Computed values

LiOs2Rh2 (No. 166) / r2SCAN meta-GGA / density 14.21 g/cm^3 / cohesive energy 5.77 eV/atom / Fermi-level density of states 0.667 per eV per atom
Rb3Au7 (No. 65), wavelength: 633, thickness: 10 / DFT (PBEsol) / a* -5 / b* -7 / CIELAB chroma C*ab 8 / solar absorptance of a flat surface 55 % / luminous transmittance in daylight (10 nm film) 35 % / spectral width of the hyperbolic region 0.05 eV
L10 FePd (No. 123) / r2SCAN meta-GGA / modulus of rigidity (G) 73 GPa / Young's modulus 193 GPa
BaRhPd4As3 (No. 63) / r2SCAN meta-GGA / density 8.81 g/cm^3 / energy relative to competing phases 5 meV atom⁻¹ / cohesive energy 4.29 eV/atom / Fermi-level density of states 0.51 per eV per atom
LuNiSn4 (No. 63), wavelength: 633, thickness: 10 / PBEsol, for the best-conducting or the mean polarisation / first plasmon energy Ep (best-conducting or mean polarisation) 14.16 eV
K2NaFeO3 (Cmme) / r2SCAN meta-GGA / maximum atomic magnetic moment μ_max 3.51 Bohr magnetons / net magnetization 0.00 T / energy of the lowest non-ferromagnetic order relative to the ferromagnetic state -234 meV per magnetic atom
NiBe7B2 (I4/mmm) / r2SCAN meta-GGA / bulk elastic modulus 152 GPa
ZrAs (No. 194) / a learned potential, Reuss's bound at 300 K, on a structure that the potential relaxed and DFT didn't / MLFF Reuss bound on the bulk modulus at room temperature 128.5 GPa
Zn2Pb (No. 225) / DFT-LDA / lowest optical phonon frequency at Γ (imaginary shown as negative) 100.5 1/cm
Y2Cr3O12 (No. 5) / r2SCAN+U / density 3.03 g/cm^3 / energy relative to competing phases 33 meV atom⁻¹
PtS (No. 131), +1.5% isotropic strain within the (001) plane / DFT (PBEsol) / lowest optical phonon frequency at Γ (imaginary shown as negative) 107.2 1/cm
YAlN2 (P3m1), -2% biaxial strain in the (0001) plane / PBEsol on HSE06 bands with spin–orbit coupling / mean mobility of electrons over crystal directions at room temperature 353.0 cm² V⁻¹ s⁻¹ / electron mobility μn (avg. in strained plane, T = 300 K) 370.9 cm² V⁻¹ s⁻¹ / electron mobility μ⊥ (perpendicular to the strained plane, T = 300 K) 317.3 cm² V⁻¹ s⁻¹ / 300 K hole mobility μp, avg. over crystal directions 23.90 cm² V⁻¹ s⁻¹ / in-plane averaged hole mobility μh (strained plane, T = 300 K) 27.07 cm² V⁻¹ s⁻¹ / hole mobility μ⊥ at room temperature (perpendicular to the strain plane) 17.56 cm² V⁻¹ s⁻¹
Sm2MnCrO6 (No. 14) / r2SCAN meta-GGA (remark: 4f levels left out) / computed min. direct gap 0.72 eV
ScNiSi3 (No. 65) / DFT (PBE) / density 4.08 g/cm^3 / energy relative to competing phases -30 meV atom⁻¹ / cohesive energy 5.14 eV/atom / Fermi-level density of states 0.26 per eV per atom [observed: ScNiSi3 (Amm2): density 4.09 g/cm³ (measured density)]
Zn2MoO4(TeO3) (No. 4) / r2SCAN meta-GGA / magnetic moment 0.00 μ_B/atom
Cs2RbSbO3 (No. 198) / G0W0 with spin-orbit coupling / computed energy gap 5.32 eV